Computed values

According to r2SCAN+U, Ca2GaMoO6 (space group P21/c) has a vibrational free energy (50 K) of 64 meV/atom, a vibrational free energy (100 K) of 62 meV/atom, a vibrational free energy (200 K) of 54 meV/atom, a vibrational free energy (298 K) of 38 meV/atom, a vibrational free energy (600 K) of -47 meV/atom and a vibrational free energy (1000 K) of -217 meV/atom. According to r2SCAN+rVV10, amorphous Zn44Si30W20In6 oxide (remark: a learned potential made the glass; this method failed its lab check; its conductivities tend to be low) has a Allen-Feldman thermal conductivity (100 K) of 0.347 W/(m K), a Allen-Feldman thermal conductivity (150 K) of 0.441 W/(m K), a Allen-Feldman thermal conductivity (200 K) of 0.501 W/(m K), a Allen-Feldman thermal conductivity (250 K) of 0.543 W/(m K), a Allen-Feldman thermal conductivity (400 K) of 0.617 W/(m K) and a Allen-Feldman thermal conductivity (500 K) of 0.643 W/(m K). According to HSE06 hybrid DFT, Mo incorporated on the Ta sublattice in TaI2Cl3 (space group No. 2) has a transition level below conduction band (+1/0) of 2.30 eV, a transition level above valence band (0/-1) of 1.39 eV and a transition level below conduction band (0/-1) of 1.05 eV. According to HSE06 hybrid DFT, the rubidium iron sulfide Rb4FeS4 (space group No. 137) has a calculated band gap of 0.7 eV. According to r2SCAN meta-GGA, ErMn12 intermetallic (space group No. 119) has a shear modulus of 62.1 GPa, a Young's modulus of 143 GPa, a Poisson ratio of 0.15, a density of 6.69 g/cm³, a hydrostatic bulk modulus of 67.6 GPa and a universal anisotropy index of 0.30. At the r2SCAN meta-GGA level, TiFeGe (space group I4/mmm) shows a calculated band gap of 0.0 eV. At the HSE06 hybrid DFT level, Ba9Sc2Si6O24 (space group R-3) shows a calculated least direct gap of 6.42 eV and a calculated band gap with spin-orbit coupling of 6.20 eV. At the MS2 level, the lithium yttrium telluride LiYTe2 (space group No. 156) shows a volume of 31 Å³ per atom. At the r2SCAN meta-GGA level, AlIn3S2Se4 (space group No. 1) shows a volume of 28 Å³ per atom. At the HSE06 + SOC level, holes in MgBe2As2 (space group P-3m1) shows a Seebeck coefficient at 300 K (doping 1e+18 per cm³) of 378 μV/K, a Seebeck coefficient at 300 K (doping 1e+19 per cm³) of 195 μV/K, a Seebeck coefficient at 300 K (doping 1e+20 per cm³) of 83 μV/K and a Seebeck coefficient at 300 K (doping 1e+21 per cm³) of 31 μV/K. At the r2SCAN+rVV10 level, SrCuAs(10-10) [P63/mmc] with a HoTl(100) [Pm-3m] overlayer (remark: this method failed a lab check: work of separation) shows a work of separation of 1.83 J/m². At the optB88-vdW level, C6H8Cl4Hg2N2 (space group No. 2) shows a mean electron mass of 2.09 electron masses. At the HSE06 hybrid DFT level, C10H6Cl4O2P2 (space group No. 4) shows a calculated least direct gap of 3.64 eV and a calculated band gap with spin-orbit coupling of 3.62 eV. According to r2SCAN+rVV10 with HSE06 band edges, a Zr(0001) [P63/mmc]/BiInO3(100) [Pna21] stack (remark: this method failed a lab check: a barrier's change between two metals on one substrate) has a hole barrier of 2.49 eV. According to r2SCAN+rVV10, GeO2(100) [P42/mnm] with a NbPd3(101) [I4/mmm] overlayer has a shortest distance across of 1.74 Å and an interface dipole of -2.44 eV. At the r2SCAN+U level, Li4MnSbO6 (space group No. 5) shows an energy above hull of 8 meV/atom, a density of 4.47 g/cm³ and a formation energy with spin-orbit coupling of -2.111 eV/atom. At the HSE06 hybrid DFT level, C4H4N4O2 (space group No. 56) shows a calculated least direct gap of 3.48 eV and a calculated band gap with spin-orbit coupling of 3.29 eV. According to r2SCAN meta-GGA, Sn on Ga's site next to Zn on Ga's site in InGaZnO4 (space group P2/m) (an ordered alloy) has a transition level above valence band (+1/0) of -0.10 eV. At the r2SCAN+rVV10 level, the cesium lithium scandium bromide Cs2LiScBr6 (space group No. 166) shows an electron mass (in the ab plane) of 5.2 m_e and an electron mass (along c) of 7.7 m_e. According to r2SCAN meta-GGA, Dy2Tl intermetallic (space group No. 59) has a resistivity times mean free path along worst axis of 47.8 ×10⁻¹⁶ Ω m² and a spin polarisation of current of 16 %. According to r2SCAN meta-GGA, Ti2IrPdGa2 (space group P-6m2) has a mean Bader basin volume (Ti) of 10.4 Å³, a mean Bader basin volume (Ir) of 22.3 Å³, a mean Bader basin volume (Pd) of 19.5 Å³ and a mean Bader basin volume (Ga) of 13.6 Å³. At the r2SCAN meta-GGA level, LiAg2Al intermetallic (space group No. 225) shows a mean Bader charge (Li) of 0.85 e, a mean Bader charge (Ag) of -0.96 e and a mean Bader charge (Al) of 1.07 e. According to r2SCAN meta-GGA, Y5ZrIr6 intermetallic (space group No. 65) has a field gradient Vzz (Zr) of -2.13 ×10²¹ V/m², a field gradient's asymmetry (Zr) of 0.08, a quadrupole coupling size (Zr) of 9.05 MHz and a highest NQR line (Zr) of 2.71 MHz. According to r2SCAN meta-GGA, Cu6Au2Zn3 (space group P-1) has a states at Fermi level with spin-orbit coupling of 0.34 per eV per atom. According to r2SCAN+U, the rubidium mercury uranium iodide RbHg2UI6 (space group No. 148) has a band centre from the valence band top (filled shells, U 5f) of -1.02 eV, an electrons per atom (filled shells, I 5p) of 5.2 and a band centre from the valence band top (filled shells, I 5p) of -1.34 eV. At the r2SCAN+rVV10 level, BaGa2GeS6 (space group No. 15) shows a volume of 26 Å³ per atom. According to HSE06 hybrid DFT, a neutral Ni-site vacancy (site 1 of 4) in La3YNi8 intermetallic (space group No. 8) (pure-element reservoirs, 36-atom supercell) (remark: doubtful: it includes the strain energy of another functional's geometry) has a defect formation energy of 1.4 eV. At the DFT (PBEsol) level, Li3TaTe4 (space group P-43m) shows an elastic constant C44 of 1.31 GPa and a Poisson's ratio (Hill average) of 0.316. According to r2SCAN with HSE06 band edges, N incorporated on the O sublattice in yttrium scandium oxide YSc3O6 (space group No. 206) (at the allowed chemical potentials that minimize its formation energy) (remark: further charges may be stable) has a formation energy with Fermi level at valence band top (charge +3) of -1.44 eV, a formation energy with Fermi level at valence band top (charge +2) of -1.04 eV, a formation energy with Fermi level at valence band top (charge +1) of 0.65 eV, a formation energy with Fermi level at valence band top (charge 0) of 2.28 eV and a formation energy with Fermi level at valence band top (charge -1) of 4.44 eV. According to r2SCAN+U shifted to the HSE06 gap, the calcium cobalt tantalum oxide Ca2CoTaO6 (space group No. 11) has an onset of direct absorption at 1 per μm of 3.12 eV, a calculated onset above band gap of 0.03 eV, an onset of direct absorption at 10 per μm of 3.16 eV, a direct absorption at 589 nm of 0.00 per μm and an efficiency of an ideal solar cell 0.5 μm thick by direct absorption of 3.2 %. According to r2SCAN meta-GGA, the zirconium vanadium carbide Zr3V3C (space group No. 227) has a mean Bader charge (Zr) of 1.23 e, a mean Bader charge (V) of -0.48 e and a mean Bader charge (C) of -2.24 e. At the HSE06 hybrid DFT level, Al on Sb's site in rhombohedral SbI3 (space group R-3) (remark: further charges may be stable) shows a transition level above valence band (0/-1) of 2.43 eV, a transition level below conduction band (0/-1) of 0.19 eV, a transition level above valence band (-1/-2) of 2.45 eV and a transition level below conduction band (-1/-2) of 0.16 eV.